{"compound": "Ti3VSi8", "space_group": "Amm2", "method": "PET-OMat-S (machine-learned potential)", "cell volume V [Å³]": 337.2, "number of formula units Z": 2}
{"compound": "chalcopyrite CdSiAs2", "method": "DFT (PBE)", "cell volume V [Å³]": 396.6, "number of formula units Z": 4}
{"compound": "elpasolite Cs2AgSbCl6", "method": "PET-OMat-S (machine-learned potential)", "cell volume V [Å³]": 1274, "number of atoms in the cell": 40}
{"compound": "SrGa12O19", "space_group": "P6_3/mmc", "method": "r2SCAN meta-GGA", "cell volume V (64 atoms) [Å³]": 663.0}
{"compound": "Sr3Si2Sb4", "space_group": "C2/c", "method": "LAK", "cell volume V [Å³]": 1234, "number of formula units Z": 4}
{"compound": "WGeO4", "space_group": "Cmmm", "method": "AM05", "cell volume V [Å³]": 125.9, "number of formula units Z": 2}
{"compound": "TlGaCr2O8", "space_group": "C2/m", "method": "r2SCAN meta-GGA", "cell volume V [Å³]": 364.3, "number of formula units Z": 2}
{"compound": "ZrNbSi2", "space_group": "R-3m", "method": "DFT (PBEsol)", "cell volume V (hexagonal axes, 12 atoms) [Å³]": 212.6}